Calculated properties

formula	space group	theory	result
ilmenite-type lithium tantalate	-	DFT-PBE	unit cell volume (hexagonal axes, Z = 6) 346.9 Å³
cubic ordered Si₀.₃₇₅Ge₀.₆₂₅	P-43m, no. 215	Tersoff (force field)	unit cell volume 172.8 Å³; number of atoms in the cell 8; volume per atom 21.60 Å³
trigonal W₄Mo₃Sb₄S₁₄	P-3, no. 147	DFT-r2SCAN	unit cell volume (Z = 2) 1162 Å³; volume per atom 23.25 Å³
monoclinic CsInTe₂	C2/c, no. 15	vdW-DF2	unit cell volume 3080 Å³; number of formula units Z 16; volume per atom 48.13 Å³
marcasite-type ruthenium dinitride	-	WC	unit cell volume (Z = 2) 53.64 Å³; volume per atom 8.939 Å³
trigonal BaVAsO₆	P-31m, no. 162	PET-MAD-S 1.6+D3(BJ) (machine-learned potential)	unit cell volume (Z = 2) 243.2 Å³
B1 zinc(II) sulfide	-	r2SCAN+D3(BJ)	unit cell volume (Z = 4) 127.3 Å³
monoclinic NaLiMn₂O₄	C2/m, no. 12	r2SCAN+rVV10	unit cell volume (16 atoms) 158.1 Å³
tetragonal ZrPd₃Zn₂	P4/mmm, no. 123	DFT-r2SCAN	unit cell volume (Z = 1) 91.92 Å³
monoclinic SrGe₄O₉	C2, no. 5	BLYP+D3(BJ)	unit cell volume 365.4 Å³; number of atoms in the cell 28
monoclinic FeZnPBr	Pm, no. 6	DFT-PBE	unit cell volume (4 atoms) 74.96 Å³
trigonal Sc₃Ag₂Al	P-3m1, no. 164	DFT-r2SCAN	unit cell volume (Z = 1) 118.9 Å³
Hf2AgCd	P4mm	DFT-PBEsol	unit cell volume (4 atoms) 79.64 Å³
orthorhombic LaSc₃	Cmmm, no. 65	MACE-MPA-0 (machine-learned potential)	unit cell volume (8 atoms) 220.1 Å³
tetragonal In₂BAlN₄	I-4, no. 82	PBE+D4	unit cell volume (16 atoms) 179.0 Å³
monoclinic WV₃P₄	Pm, no. 6	PET-OMat-S (machine-learned potential)	unit cell volume (Z = 1) 109.9 Å³